Calculations on the (110) surface of LiInW2O8 (No. 15) (O termination above O) with DFT-r2SCAN yield a filled surface states above valence top of 0.27 eV and a tensile surface stress averaged over directions of 1.0 N/m.
With PBEsol+DMFT, we obtain for Pd substituting for Fe in L12 Fe3Pt (substituted fraction x = 1/24) a largest lasting moment of a d shell in the paramagnet of 2.123 μB and a largest instantaneous moment of a d shell of 2.567 μB.
With r2SCAN+rVV10, we obtain for CaPb3S4 (No. 65) an energy above hull of 15 meV/atom, a cohesive energy of 4.09 eV/atom, a density of 6.43 g/cm³ and a formation energy with spin-orbit coupling of -1.017 eV/atom.
With PET-OMAD-S (machine-learned potential), we obtain for Rh2Ir (No. 71) (remark: without LO-TO splitting) a top optical phonon of 207 cm-1.